[r2SCAN] Ba4PI5 (space group C2/m): cell volume V (20 atoms) = 972.6 Å³, volume per atom = 48.63 Å³
[PBEsol] ordered Sr0.5Ca1.5PdNiAs4 (space group Cm, No. 8): cell volume V (32 atoms) = 630.5 Å³
[r2SCAN] MnGa4O8 (space group C2/m, No. 12): cell volume V (26 atoms) = 281.8 Å³, volume per atom = 10.84 Å³
[r2SCAN+rVV10] ordered MgSe0.2S0.8 (space group R-3m, No. 166): cell volume V (hexagonal axes, 30 atoms) = 538.8 Å³
[PBE+D3(BJ)] rhombohedral WS2: cell volume V (hexagonal axes, Z = 3) = 156.3 Å³
[MACE-MPA-0 (machine-learned potential)] rock salt LaTe (space group Fm-3m, No. 225): cell volume V = 272.8 Å³, number of atoms in the cell = 8, volume per atom = 34.10 Å³
[r2SCAN+U] Cs2FeTiO4 (space group I-4, No. 82): cell volume V = 310.6 Å³, number of formula units Z = 2
[rev-vdW-DF2] ZnIn2S4 (space group P63mc, No. 186): cell volume V (14 atoms) = 323.9 Å³
[r2SCAN] Ca2Fe2N3 (space group C2/m, No. 12): cell volume V = 172.0 Å³, number of atoms in the cell = 14
[r2SCAN] CaReN3 (space group C2/c, No. 15): cell volume V (Z = 8) = 619.2 Å³
[r2SCAN+rVV10] Sr5Si7 (space group P-62m, No. 189): cell volume V = 302.6 Å³, number of formula units Z = 1
[HSE06] TaVMoRu (space group F-43m): cell volume V = 237.2 Å³, number of formula units Z = 4
[PBE] Sr2TaSnO6 (space group P4/mmm, No. 123): cell volume V = 142.9 Å³, number of formula units Z = 1, volume per atom = 14.29 Å³
[r2SCAN] ScZnAl (space group Imma, No. 74): cell volume V = 206.5 Å³, number of atoms in the cell = 12
[r2SCAN] Zn3Bi (space group I4/mmm, No. 139): cell volume V (8 atoms) = 157.9 Å³
[r2SCANh] YBS3 (space group P21): cell volume V (10 atoms) = 229.3 Å³, volume per atom = 22.93 Å³
[r2SCAN] CuAg3Zn2Si2S8 (space group C2): cell volume V = 639.8 Å³, number of atoms in the cell = 32, volume per atom = 19.99 Å³
[WC] LiAgNb2O6 (space group R3): cell volume V (hexagonal axes, Z = 3) = 365.7 Å³, volume per atom = 12.19 Å³
[rev-vdW-DF2] Ge2C3 (space group C2/m, No. 12): cell volume V = 223.2 Å³, number of formula units Z = 4
[r2SCAN] Rh2GaGe (space group Fm-3m): cell volume V (16 atoms) = 221.9 Å³
[r2SCAN] Ba2Mg2SiGe (space group Pmc21): cell volume V = 338.5 Å³, number of atoms in the cell = 12, volume per atom = 28.21 Å³
[SevenNet-0 (machine-learned potential)] CoNi2Al2 (space group Imm2, No. 44) (remark: doubtful: it relaxed to a cell whose proportions differ from the given one's by over 8%): cell volume V = 122.2 Å³, number of formula units Z = 2
[r2SCAN] AgPbVO4 (space group P-1, No. 2): cell volume V = 269.5 Å³, number of formula units Z = 2
[SevenNet-0 (machine-learned potential)] MgCd2S2Se (space group P3m1): cell volume V (Z = 2) = 317.2 Å³
[PET-OMat-S (machine-learned potential)] Nb8Co12GaSiGe2 (space group P3m1): cell volume V = 316.4 Å³, number of formula units Z = 1
[SevenNet-0 (machine-learned potential)] Ta2Cr (space group I4/mmm, No. 139) (remark: doubtful: it relaxed to a cell whose proportions differ from the given one's by over 8%): cell volume V = 97.44 Å³, number of formula units Z = 2
[r2SCAN] Rb2SICl3Br2 (space group Fmm2, No. 42): cell volume V (Z = 4) = 1141 Å³
[r2SCAN] Mn2B (space group P4/nmm, No. 129): cell volume V (Z = 2) = 67.02 Å³
[MACE-MPA-0+D3(BJ) (machine-learned potential)] YAlN2 (space group P3m1): cell volume V (4 atoms) = 56.42 Å³
[PET-OMat-S (machine-learned potential)] TiAgAl (space group P63/mmc, No. 194): cell volume V (Z = 2) = 100.6 Å³, volume per atom = 16.76 Å³
[r2SCAN] Cd3BeSe4 (space group I-42m, No. 121): cell volume V = 405.4 Å³, number of formula units Z = 2
[PET-OMat-S (machine-learned potential)] Li2GeWO6 (space group R-3, No. 148): cell volume V (hexagonal axes, Z = 3) = 296.8 Å³